First-principles data

Compound & Symmetry & Functional & Remark & Result \\
\hline
Al2AsSb & P3m1 & GGA-PBE & - & volume of the conventional unit cell 106.9 Å³; number of formula units Z 1 \\
CaNiZnSi2 & I4mm & r²SCAN & - & volume of the conventional unit cell (Z = 2) 164.1 Å³; volume per atom 16.41 Å³ \\
germanium diiodide (GeI2) & P63mc & DFT-LDA & - & volume of the conventional unit cell 198.9 Å³; number of atoms in the cell 6 \\
alpha-beryllium oxide & - & SCAN & - & volume of the conventional unit cell 27.74 Å³; number of formula units Z 2 \\
Rb2BaSn2Te4 & C2/m & r²SCAN & - & volume of the conventional unit cell 731.1 Å³; number of formula units Z 2 \\
spinel cadmium aluminate & Fd-3m & GGA-PBE & - & volume of the conventional unit cell 609.0 Å³; number of formula units Z 8 \\
Ta3Si2 & P4/mbm & GGA-PBEsol & - & volume of the conventional unit cell 154.7 Å³; number of formula units Z 2 \\
C11b Cr2Al & I4/mmm & HSE12 & - & volume of the conventional unit cell 72.79 Å³; number of formula units Z 2 \\
Ge2C & I-4m2 & WC & - & volume of the conventional unit cell (12 atoms) 181.4 Å³; volume per atom 15.11 Å³ \\
MgZnLa2Ge2 & Immm & r2SCAN+SOC & - & volume of the conventional unit cell 290.7 Å³; number of formula units Z 2 \\
Th2Pd6B & Fm-3m & r²SCAN & - & volume of the conventional unit cell (36 atoms) 630.4 Å³ \\
Pb2Y4N3 & P-3m1 & r²SCAN & - & volume of the conventional unit cell 175.0 Å³; number of atoms in the cell 9; volume per atom 19.45 Å³ \\
rhombohedral barium titanate & - & rigid-ion Morse (force field) & doubtful & volume of the conventional unit cell (hexagonal axes) 192.4 Å³; number of atoms in the cell 15 \\
MnPdSb & P4/nmm & r²SCAN & - & volume of the conventional unit cell (6 atoms) 113.2 Å³ \\
NaLiB2H8 & Amm2 & PET-MAD-S 1.6 (machine-learned potential) & - & volume of the conventional unit cell 211.2 Å³; number of formula units Z 2 \\
RbAgRhCl6 & P312 & r2SCAN+rVV10 & - & volume of the conventional unit cell 257.3 Å³; number of atoms in the cell 9 \\